DFT results

At the r2SCAN meta-GGA level, Ta6NiRu (Pm-3, No. 200) shows a stiffness coefficient c11 of 449 GPa, a stiffness coefficient c12 of 118 GPa and a stiffness coefficient c44 of 78.7 GPa. According to r2SCAN meta-GGA, InAl3As4 (I-42m) has a wavenumber of the lowest-lying optical phonon at the Brillouin zone centre (negative if imaginary) of 84.25 cm-1, an orientation-averaged phonon thermal conductivity at 300 K of 27.90 W/mK, a lattice thermal conductivity perpendicular to the c axis at 300 K of 29.27 W/mK, a lattice thermal conductivity κ_L along c at 300 K of 25.15 W/mK and a κ_l,avg (300 K, no isotope scattering) of 27.98 W/mK. At the HSE06 with spin–orbit coupling level, the HgMgS (Hg fraction 0.0625)–Zn0.8125Mg0.1875S0.375Se0.625 heterointerface (substrate: GaAs(001)) shows a conduction band offset of the second layer with respect to the first layer of -0.039 eV, a valence band offset of the first layer with respect to the second layer of -1.051 eV, a calculated band gap E_g of the first layer of 3.809 eV and a calculated band gap E_g of the second layer of 2.719 eV. According to the study of a defect (r²SCAN+rVV10, against HSE06's band edges), a Bi_Ge center in Ge2SiSe6 (C2/c, No. 15) has a formation energy of the defect with the Fermi level at mid-gap, under growth conditions that favour it of 0.95 eV and a formation energy of the defect on its preferred site (Fermi level at midgap, most favourable chemical potentials) of 0.95 eV. According to DFT (PBEsol), tetragonal BaNi2P4 has a calculated bandgap energy of 0.00 eV. According to r2SCAN meta-GGA, Cs4AuSb (C2/c, No. 15) has a mean atoms-in-molecules (AIM) charge on Cs of 0.67 e, a mean atoms-in-molecules (AIM) charge on Au of -0.81 e and a mean atoms-in-molecules (AIM) charge on Sb of -1.87 e. According to r²SCAN+rVV10, an Ir(111)/rutile-structured TiO2(101) stack has an interfacial spacing d of 1.75 Å. At the HSE06 hybrid DFT level, TlGeF3 (P21/m) shows a calculated single-layer band gap of 5.49 eV. According to r²SCAN+rVV10, BiSnCl5 (P2_1/c, No. 14) has an average volume per atom of 26.5 Å^3/atom. According to r2SCAN meta-GGA, TlPt2Se3 (P-3m1) (at 300 K) has a phonon thermal conductivity (κ_ph) of 2.7 W/mK, a lattice contribution to thermal conductivity in the isotopically pure limit of 2.9 W/mK, a lattice thermal conductivity κ_L for 100 nm grains of 1.8 W/mK, a lattice thermal diffusivity of 1.7 mm²/s, a C_V of 1.64 MJ/(m³ K) and a specific-heat-weighted anharmonic phonon linewidth in percent of frequency of 1.3. According to r²SCAN+rVV10, PbC2O4 (P-1) has a formation energy relative to the convex hull of 70 meV atom⁻¹, a cohesive energy (E_coh) of 5.59 eV/atom, a mass density of 5.47 g/cm3 and a heat of formation with spin-orbit effects included of -1.272 eV/atom. When it is measured, the formation enthalpy is -851.4 kJ/mol (298 K). According to r²SCAN+rVV10, Y2H2BrCl3 (P3m1, No. 156) has an electron band mass of 2.40 m0. According to r2SCAN meta-GGA, Y3Ag2Al4 (C2/m) has an incompressibility of 79 GPa. According to r²SCAN+U, Ba4NpZr3O12 (Im-3m) has an E_form of -3.60 eV/atom. At the r2SCAN meta-GGA level, RbMoSbO6 (Ima2) shows a magnetization M of 0.00 μ_B/atom. According to r²SCAN+U, SrCr2O4 (Pmmn, No. 59) (temp. 600 K) has a percentage ratio of third-order to harmonic forces under classical thermal sampling of 20, a percentage of the inverse lifetime of heat-carrying phonons due to four-phonon collisions of 7 and a 100 × κ_C/(κ_P + κ_C) of 7. According to r²SCAN+SOC, an Ag_Y center in AlB2-type yttrium disilicide (1 of 8 replaced) has a substitution energy of 3.75 eV. According to BLYP, KAg11V4O16 (Pbca, No. 61) (remark: it relaxed far from the starting structure) has an average volume per atom of 16.5 Å^3/atom. According to r2SCAN meta-GGA, LaMg4Cu (Pmma) has a calculated bandgap energy of 0.00 eV. At the r2SCAN meta-GGA level, Y2Zn4Ga3Al (P-4m2) shows an E_form of -0.50 eV/atom. According to HSEsol, CuGa2AsSe2 (010) (Cmc2_1, No. 36) (thickness t = 6.8 Å) has a surface EA of 3.84 eV. According to r²SCAN+rVV10, SnSiS3 (P21/c) has a single-axis rms displacement u_rms (Sn, 298 K) of 0.145 Å, a single-axis rms displacement u_rms (Si, 298 K) of 0.108 Å and a single-axis rms displacement u_rms (S, 298 K) of 0.124 Å. According to r2SCAN meta-GGA, Sc3CuN (Cmcm, No. 63) has a mean-field transition temperature T_MF of 256 K, an asymptotic Curie temperature of 256 K and a total magnon bandwidth W_mag of 451 meV. At the PET-OMAD-S (machine-learned potential) level, InGa4Sb5 (R3m, No. 160) (pressure: 3 GPa) shows a wavenumber of the lowest-lying optical phonon at the Brillouin zone centre (negative if imaginary) of 23.38 cm-1.